Computed values

| compound | space group | functional | result |
|---|---|---|---|
| SrPtB | No. 198 | r²SCAN | enthalpy of formation -0.6 eV/atom |
| LiV2Cl6 | Pnn2 | r²SCAN | D_calc 2.85 g/cc; cohesive energy 3.85 eV/atom; N(EF) 0.23 per eV per atom |